Simulation summary

1. IrSbTe (space group P213, #198): DFT-r2SCAN c_V(298 K) 0.161 J/g·K
2. GeAsSe (space group Pnna, #52), N_Se center: DFT-HSE06 photoluminescence linewidth at 300 K for recombination of a conduction-band electron with the defect in charge state 0 0.35 eV
3. HgTe (space group P3221), (11-20) surface, ending in Hg (out of 3 Hg) over 2 Te and 3 Hg, from the bulk band edges: DFT-HSE06 CBM depth below vacuum 4.13 eV [experiment: HgTe (F-43m): surface electron affinity 5.5 eV]
4. BaIn3 (space group P63/mmc, #194): DFT-r2SCAN Im ε_inter at ħω = 0.5 eV 62, Im ε_inter at ħω = 0.75 eV 44, Im ε_inter at ħω = 1 eV 32, Im ε_inter at ħω = 1.25 eV 25, Im ε_inter at ħω = 1.5 eV 26, Im ε_inter at ħω = 2 eV 13
5. SnInPSe (space group P3m1, #156), lattice parameters set to SnInAsSe values: rev-vdW-DF2 calculated band gap 0.16 eV
6. MnAg2Au8 (space group C2/m, #12): DFT-r2SCAN enthalpy of formation -0.12 eV per atom
7. half-Heusler NbCoSb (space group F-43m, #216), (111) surface plane, top layer Sb, then Co: DFT-r2SCAN E_vac − E_F 4.95 eV
8. ZrWSn2S8 (space group C2/m, #12): DFT-r2SCAN mean interatomic distance between sulfur and its 3 nearest neighbouring atoms 2.555 angstrom
9. BaSrPt (space group C2/m, #12): r²SCAN+rVV10 Ba 5p orbital occupancy per atom 6.0, occupied Ba 5p band center relative to the Fermi level -14.02 eV, Pt 5d orbital occupancy per atom 9.6, occupied Pt 5d band center relative to the Fermi level -2.90 eV
10. amorphous AlN, interstitial Co, mean over sites: DFT-r2SCAN (remark: the same calculation in HSE06 failed its lab check in oxides; a learned potential made the glass) (2+/3+) thermodynamic transition level above the valence band edge -0.44 eV, (+/2+) thermodynamic transition level above the valence band edge 0.49 eV, (0/+) thermodynamic transition level above the valence band edge 2.01 eV
11. lime (CaO), +2.4% strain along [110], no Poisson relaxation: HSE06+BSE binding energy of the lowest zero-momentum exciton 0.484 eV, energy of the first bright exciton 5.131 eV, index of refraction at 589 nm (excitons included) 2.019 [experiment: unstrained CaO (cubic, Fm-3m): refractive index 1.838 (at 589 nm, 298 K)]
12. NbCoRuSi2 (space group I-4m2, #119), lattice parameters set to NbCoNiSi2 values: DFT-r2SCAN frequency of the lowest Γ-point optical mode (negative values denote imaginary frequencies) 144.4 1/cm